PBEsol gives V3Mn3Pb2 (Pm, no. 6) (remark: another spin order may be lower) a total magnetization per formula unit of 3.98 Bohr magnetons.

PBEsol gives RbRuF6 (R-3m, no. 166) (remark: other calculations of this phase find no net moment) a net magnetic moment of 3.00 μB per formula unit.

r²SCAN+rVV10 gives Pb2TeSe (R-3m, no. 166) a magnetic moment of 0.00 μB per formula unit.

r²SCAN predicts that CrTi2Te2 (I4/mmm, no. 139) has a net magnetic moment of 0.00 μB/formula unit.

r²SCAN+rVV10 gives Nb5Hg2Te2 (I4/mmm) a magnetic moment per formula unit of 0.00 μB.

r²SCAN predicts that Ag2CuSO3F4 (P1, no. 1) (remark: the magnetic order is undecided) has a total spin moment of 1.00 μB per formula unit.

r²SCAN+rVV10 gives Cl2O (I41/amd) a magnetic moment of 0.00 μB/formula unit.

r²SCAN+rVV10 predicts that Ba2InTaO6 (P4/mmm, no. 123) has a total magnetic moment of 0.00 μB per formula unit.

r²SCAN gives Fe(CN)2 (P42/mnm, no. 136) a total spin moment per formula unit of 0.00 μB.

r²SCAN gives ZnGa2SnN4 (Pmn21, no. 31) a total magnetic moment of 0.00 μB per formula unit.

r²SCAN gives MgMn2HfO6 (R3, no. 146) (remark: another spin order may be lower) a magnetic moment per formula unit of 8.0 μB.

r²SCAN predicts that WFe4Ir (F-43m, no. 216) has a net magnetic moment of 9.11 μB per formula unit.

r²SCAN gives Ag3RhCo6 (P3m1, no. 156) (remark: another spin order may be lower) a total magnetization per formula unit of 11.78 Bohr magnetons.

HSE06 gives RbCu9HgMnSb4S13 (C2, no. 5) (remark: the magnetic order is undecided) a magnetic moment of 5.00 μB per formula unit.

r²SCAN gives Co15AgSn4 (P4/mmm, no. 123) (remark: another spin order may be lower) a total spin moment per formula unit of 25.82 μB.

r²SCANh gives Mg2C3 (Pnnm) a total magnetic moment of 0.00 μB per formula unit.